Formula, Space group, Case, Theory, Result
PbAl2Te4, Pccn, temperature: 300, r²SCAN+rVV10, lattice thermal conductivity in its best direction at 300 K by the Boltzmann equation in r2SCAN 0.58 W/(m K); mean lattice thermal conductivity with one isotope of each element at 300 K by the Boltzmann equation in r2SCAN 0.36 W/(m K); share of the heat-carrying phonons' scattering that is by four-phonon collisions at 300 K by the Boltzmann equation in r2SCAN 22.1 %; free path beyond which half of the heat is carried at 300 K by the Boltzmann equation in r2SCAN 1.9 nm; lattice thermal conductivity along a at 300 K by the Boltzmann equation in r2SCAN 0.58 W/(m K); lattice thermal conductivity along b at 300 K by the Boltzmann equation in r2SCAN 0.29 W/(m K)
CuGaOSe, P21/c, -, DD-r²SCANH with spin-orbit coupling, excess of the least direct gap over the band gap by DD-r2SCANH 0.02 eV
Mg3Cu8Zn, "R3m, #160", -, DFT (r2SCAN), colour CIELAB (L*) 89; colour CIELAB (a*) -1; colour CIELAB (b*) 9; colour CIELAB (C*) 9
AmICl, Pnma, -, r²SCAN+rVV10, "electrons per atom (filled shells, Am 6d) 1.3; electrons per atom (filled shells, Am 5f) 7.0; band centre from the valence band top (filled shells, Am 5f) -0.19 eV; electrons per atom (filled shells, I 5p) 5.2; band centre from the valence band top (filled shells, I 5p) -3.99 eV; electrons per atom (filled shells, Cl 3p) 5.3"